Compound & Symmetry & Theory & Pa 6d orbital occupancy per atom & Pa 5f orbital occupancy per atom & Mean energy of the filled protactinium 5f states measured from the valence band edge [eV] & Br 4p orbital occupancy per atom & Mean energy of the filled bromine 4p states measured from the valence band edge [eV] \\
\hline
PaFrBr$_6$ & R$\bar{3}$m, No. 166 & r2SCAN+rVV10 & 2.6 & 1.6 & -1.05 & 5.2 & -1.42 \\